{"formula": "NaCuF2", "sg": "R-3m", "xc": "r2SCAN+U", "shear modulus [GPa]": 11, "Young's modulus [GPa]": 31}
{"formula": "ScRh2PdB", "sg": "P4/mmm", "xc": "DFT-r2SCAN", "shear modulus [GPa]": 88.2, "Young's modulus [GPa]": 231, "ν": 0.31, "density [g/cm^3]": 8.76, "modulus of hydrostatic compression [GPa]": 200, "universal anisotropy": 0.65}
{"formula": "Ca2Zn3In", "sg": "Cm", "xc": "DFT-r2SCAN", "shear modulus [GPa]": 30.2, "Young's modulus [GPa]": 75.2, "ν": 0.24, "density [g/cm^3]": 4.86, "modulus of hydrostatic compression [GPa]": 48.7, "universal anisotropy": 0.40}
{"formula": "spinel cobalt chromite", "xc": "r2SCAN+rVV10", "shear modulus [GPa]": 81, "Young's modulus [GPa]": 216}
{"formula": "Ba4CeMn3O12", "sg": "R-3m", "xc": "r2SCAN+U", "shear modulus [GPa]": 43.3, "Young's modulus [GPa]": 116, "ν": 0.34, "density [g/cm^3]": 6.19, "modulus of hydrostatic compression [GPa]": 124, "universal anisotropy": 1.6}
{"formula": "SrPt5Ge2", "sg": "Immm", "xc": "DFT-r2SCAN", "shear modulus [GPa]": 63, "Young's modulus [GPa]": 167}
{"formula": "MgFeCr4O8", "sg": "Cm", "xc": "r2SCAN+U", "shear modulus [GPa]": 72.0, "Young's modulus [GPa]": 192, "ν": 0.33, "density [g/cm^3]": 4.71, "modulus of hydrostatic compression [GPa]": 190, "universal anisotropy": 0.57}
{"formula": "NiCu3", "sg": "Pnma", "xc": "DFT-r2SCAN", "shear modulus [GPa]": 63.6, "Young's modulus [GPa]": 171, "ν": 0.34, "density [g/cm^3]": 9.29, "modulus of hydrostatic compression [GPa]": 179, "universal anisotropy": 0.34}
{"formula": "K3Sr5Ge4Ta4O24", "sg": "P4/mmm", "xc": "DFT-r2SCAN", "shear modulus [GPa]": 127, "Young's modulus [GPa]": 310}
{"formula": "ZnBe3Te4", "sg": "I-42m", "xc": "DFT-r2SCAN", "shear modulus [GPa]": 37, "Young's modulus [GPa]": 91}
{"formula": "IrAsP", "sg": "P21/c", "xc": "DFT-r2SCAN", "shear modulus [GPa]": 127, "Young's modulus [GPa]": 310, "ν": 0.22, "density [g/cm^3]": 10, "modulus of hydrostatic compression [GPa]": 186, "universal anisotropy": 0.39}
{"formula": "MgZr2Rh", "sg": "P4mm", "xc": "DFT-r2SCAN", "shear modulus [GPa]": 54.8, "Young's modulus [GPa]": 138, "ν": 0.26, "density [g/cm^3]": 6.54, "modulus of hydrostatic compression [GPa]": 95.5, "universal anisotropy": 0.35}